Formula, Symmetry, lab value, Functional, Remark, Result
Tb7FeI12, R-3, -, r2SCAN+rVV10, 4f levels left out, E above hull 0.0 meV per atom; ρ_calc 6.14 g/cm³; total magnetic moment μ_tot excluding 4f electrons 1 μB per formula unit
CaEu2(BO3)2, C2/m, -, DFT-r2SCAN, -, E above hull 18 meV per atom; cohesion energy 6.33 eV per atom; ρ_calc 5.61 g/cm³
RbK2Pb2F7, C2/m, -, DFT-r2SCAN, -, E above hull 67 meV per atom; cohesion energy 3.87 eV per atom; ρ_calc 4.68 g/cm³; formation enthalpy with spin-orbit coupling -2.622 eV per atom
Li2BaGeSe3S, Cm, -, r2SCAN+rVV10, -, E above hull 4 meV per atom; cohesion energy 3.95 eV per atom; ρ_calc 4.16 g/cm³
C5H3N3O5, Pna21, -, r2SCAN+rVV10, -, E above hull 563 meV per atom; cohesion energy 4.87 eV per atom; ρ_calc 1.95 g/cm³
CsCdPuCl6, Imma, -, r2SCAN+U, -, E above hull 73 meV per atom; ρ_calc 3.46 g/cm³
FeV2O6, C2/c, -, r2SCAN+U, -, E above hull 15 meV per atom; ρ_calc 3.43 g/cm³
Th(C2O4)2·2H2O, C2/c, -, r2SCAN+rVV10, -, E above hull 68 meV per atom; cohesion energy 5.58 eV per atom; ρ_calc 3.57 g/cm³; formation enthalpy with spin-orbit coupling -1.635 eV per atom
sulvanite-type Cu3TaTe4, -, -, r2SCAN+rVV10, -, E above hull 0.0 meV per atom; cohesion energy 4.14 eV per atom; ρ_calc 7.12 g/cm³; formation enthalpy with spin-orbit coupling -0.290 eV per atom
BaCeBeSe4, P21/m, -, r2SCAN+rVV10, -, E above hull 19 meV per atom; cohesion energy 4.79 eV per atom; ρ_calc 5.53 g/cm³
Sr2FeNbO6, Fm-3m, -, r2SCAN+U, -, E above hull 7 meV per atom; ρ_calc 5.53 g/cm³
LiSr2YTe4, P2/m, -, r2SCAN+rVV10, -, E above hull 47 meV per atom; cohesion energy 4.22 eV per atom; ρ_calc 4.97 g/cm³; formation enthalpy with spin-orbit coupling -1.731 eV per atom
TlNpH2Br8, P-1, -, r2SCAN+rVV10, -, E above hull 45 meV per atom; cohesion energy 2.88 eV per atom; ρ_calc 4.76 g/cm³; formation enthalpy with spin-orbit coupling -0.890 eV per atom
CaAg6F12, P1, -, DFT-r2SCAN, -, E above hull 44 meV per atom; cohesion energy 3.29 eV per atom; ρ_calc 5.28 g/cm³
K4U3Si4O17, C2/m, -, r2SCAN+U, -, E above hull 11 meV per atom; ρ_calc 4.35 g/cm³
NaZn3(H2AsO4)(AsO4)2, C2/c, "density = 4.49 g/cm³ (o'danielite, calculated from X-ray cell)", DFT-r2SCAN, -, E above hull 0.0 meV per atom; cohesion energy 4.02 eV per atom; ρ_calc 4.58 g/cm³
La6Ti3O5Se9, C2/m, -, DFT-r2SCAN, -, E above hull 9 meV per atom; cohesion energy 5.89 eV per atom; ρ_calc 6.01 g/cm³
Na4WO2N2, P-1, -, DFT-r2SCAN, -, E above hull 0.0 meV per atom; cohesion energy 4.36 eV per atom; ρ_calc 4.13 g/cm³; formation enthalpy with spin-orbit coupling -1.299 eV per atom
Rb3La2SmTe6, C2/m, -, r2SCAN+rVV10, 4f levels left out, E above hull 2 meV per atom; ρ_calc 5.07 g/cm³
BaTiTeO6, P-31c, -, DFT-r2SCAN, -, E above hull 0.0 meV per atom; cohesion energy 5.35 eV per atom; ρ_calc 4.98 g/cm³; formation enthalpy with spin-orbit coupling -2.445 eV per atom
Rb5O2F, Cmcm, -, r2SCAN+rVV10, -, E above hull 82 meV per atom; cohesion energy 2.83 eV per atom; ρ_calc 3.19 g/cm³
SrAt2·2H2O, C2/c, -, DFT-r2SCAN, -, E above hull 0.0 meV per atom; ρ_calc 5.43 g/cm³; formation enthalpy with spin-orbit coupling -1.237 eV per atom
Cs2PuO4, I4/mmm, -, r2SCAN+U, -, E above hull 0.0 meV per atom; ρ_calc 6.64 g/cm³
NH4(HCl)4Cl, I41/a, -, r2SCAN+rVV10, -, E above hull 14 meV per atom; cohesion energy 2.80 eV per atom; ρ_calc 1.38 g/cm³
K2Tl2CrCl6, C2/m, -, r2SCAN+U+rVV10, -, E above hull 56 meV per atom; ρ_calc 3.79 g/cm³; formation enthalpy with spin-orbit coupling -1.533 eV per atom
Cu17Mg7O24, Pmm2, -, r2SCAN+U, -, E above hull 27 meV per atom; ρ_calc 5.70 g/cm³
rutile-type ZrO2, -, "ZrO2 (baddeleyite, P21/c): density = 5.826 g/cm³; ZrO2 (phase not stated): cohesive energy = 7.573 eV per atom (heats of formation)", DFT-r2SCAN, -, E above hull 62 meV per atom; cohesion energy 7.47 eV per atom; ρ_calc 5.30 g/cm³
SrC2O2N2, R3c, -, DFT-r2SCAN, -, E above hull 0.0 meV per atom; cohesion energy 5.98 eV per atom; ρ_calc 3.32 g/cm³
RbAcSn2Br8, P-1, -, r2SCAN+rVV10, -, E above hull 109 meV per atom; cohesion energy 3.42 eV per atom; ρ_calc 4.32 g/cm³; formation enthalpy with spin-orbit coupling -1.455 eV per atom
AgCu5F12, P-1, -, DFT-r2SCAN, -, E above hull 8 meV per atom; cohesion energy 3.57 eV per atom; ρ_calc 5.01 g/cm³
C6H5Cl2NO, P21/c, -, r2SCAN+rVV10, -, E above hull 239 meV per atom; cohesion energy 4.81 eV per atom; ρ_calc 1.71 g/cm³
LiAgCuCl4, Imma, -, DFT-r2SCAN, -, E above hull 37 meV per atom; cohesion energy 3.00 eV per atom; ρ_calc 3.60 g/cm³